Crystal & Symmetry & Functional & Result \\
\hline
AlPbO3 & P-31m & hybrid DFT (HSE06) & unit cell volume 147.1 Å³; number of formula units Z 2 \\
Ta$_{3}$Co$_{7}$MoAl & P3m1, No. 156 & DFT (PBEsol) & volume of the unit cell (12 atoms) 150.2 Å³ \\
NiCu5Al6 & Cmmm & DFT (r2SCAN) & volume of the conventional unit cell 304.0 Å³; number of formula units Z 2; volume per atom 12.67 Å³ \\
CuCdAlTe$_{3}$ & Cm, No. 8 & HSE06+D3 & unit cell volume (Z = 2) 341.6 Å³; volume per atom 28.47 Å³ \\
CaCu$_{3}$Re$_{4}$O$_{12}$ & Im$\bar{3}$, No. 204 & r²SCAN+U & unit cell volume 425.6 Å³; number of atoms in the cell 40 \\
Zr2Co5B4 & Fmmm & DFT (r2SCAN) & unit cell volume 458.0 Å³; number of atoms in the cell 44 \\
U$_{2}$Fe$_{2}$C$_{3}$ & C2/m, No. 12 & DFT (r2SCAN) & unit cell volume (14 atoms) 176.1 Å³ \\
Mg3Cu2Ag3 & C222 & PET-OMAD-S (machine-learned potential) & conventional cell volume (Z = 2) 254.8 Å³ \\
Mg$_{3}$ZnIn$_{12}$ & P4/mmm, No. 123 & DFT (r2SCAN) & cell volume 385.0 Å³; number of atoms in the cell 16 \\
AlZrN$_{2}$ & P4/mmm, No. 123 & DFT (r2SCAN) & volume of the unit cell (4 atoms) 42.96 Å³; volume per atom 10.74 Å³ \\
SrCd2Sb2 & P-3m1 & PBE+D3 & cell volume V 148.9 Å³; number of formula units Z 1; volume per atom 29.78 Å³ \\
HfMo & Pm$\bar{3}$m, No. 221 & MS2 & unit-cell volume (2 atoms) 35.59 Å³ \\
PaPt$_{3}$ & P6$_{3}$/mmc, No. 194 & DFT (r2SCAN) & unit cell volume 143.8 Å³; number of atoms in the cell 8 \\
Ca$_{2}$Rh$_{3}$Be & P6$_{3}$/mmc, No. 194 & DFT (r2SCAN) & volume of the conventional unit cell 199.7 Å³; number of atoms in the cell 12 \\
CsLiCrO$_{4}$ & F$\bar{4}$3m, No. 216 & r²SCAN+rVV10 & unit-cell volume 553.0 Å³; number of atoms in the cell 28; volume per atom 19.75 Å³ \\
V$_{2}$Co$_{3}$Ni & Cmmm, No. 65 & PET-OMat-S (machine-learned potential) & unit cell volume 134.4 Å³; number of atoms in the cell 12 \\
wurtzite CdTe & P6$_{3}$mc, No. 186 & DFT (PBEsol) & unit-cell volume 136.9 Å³; number of atoms in the cell 4; volume per atom 34.23 Å³ \\
3R-YCuO$_{2}$ & - & DFT (PBEsol) & unit cell volume (hexagonal axes, Z = 3) 180.6 Å³ \\
ZrPtSe$_{4}$ & P$\bar{3}$m1, No. 164 & PBE+D3(BJ) & unit cell volume 133.4 Å³; number of formula units Z 1; volume per atom 22.23 Å³ \\
C$_{4}$H$_{4}$N$_{6}$S$_{2}$ & C2/c, No. 15 & vdW-DF2 & unit cell volume 778.0 Å³; number of atoms in the cell 64; volume per atom 12.16 Å³ \\
Ca$_{3}$SiO & P6$_{3}$/mmc, No. 194 & hybrid DFT (HSE06) & unit cell volume 212.4 Å³; number of atoms in the cell 10; volume per atom 21.24 Å³ \\
Li$_{2}$MgSn & Fm$\bar{3}$m, No. 225 & DFT (r2SCAN) & volume of the unit cell 293.6 Å³; number of atoms in the cell 16 \\
Ag$_{3}$PtGa$_{3}$Ge$_{2}$ & P$\bar{6}$2m, No. 189 & PET-MAD-S 1.6 (machine-learned potential) & volume of the unit cell 157.8 Å³; number of formula units Z 1 \\
NbCoRuSn & F$\bar{4}$3m, No. 216 & DFT (r2SCAN) & cell volume V (16 atoms) 248.5 Å³; volume per atom 15.53 Å³ \\
Re$_{3}$Se$_{4}$F & P$\bar{1}$, No. 2 & r²SCAN+rVV10 & conventional cell volume 322.7 Å³; number of formula units Z 2 \\
AgSb$_{2}$Br$_{12}$ & P$\bar{1}$, No. 2 & r²SCAN+D3(BJ) & cell volume (15 atoms) 460.0 Å³; volume per atom 30.66 Å³ \\
V$_{3}$Mn$_{2}$Ru & P$\bar{3}$m1, No. 164 & DFT (r2SCAN) & unit cell volume 80.88 Å³; number of atoms in the cell 6 \\
Pd$_{8}$CuAuIn$_{6}$ & I4/mmm, No. 139 & DFT (PBEsol) & volume of the unit cell 524.6 Å³; number of atoms in the cell 32 \\
TiPtSi & P6$_{3}$mc, No. 186 & hybrid DFT (HSE06) & unit cell volume (Z = 2) 91.18 Å³; volume per atom 15.20 Å³ \\
half-Heusler MnPdSb & - & DFT (r2SCAN) & cell volume (Z = 4) 239.0 Å³ \\
MnIrGe$_{2}$ & Pmmn, No. 59 & DFT (r2SCAN) & unit cell volume 118.0 Å³; number of atoms in the cell 8 \\
DyMg$_{3}$ & P6$_{3}$/mmc, No. 194 & DFT (PBE) & cell volume V 200.3 Å³; number of formula units Z 2 \\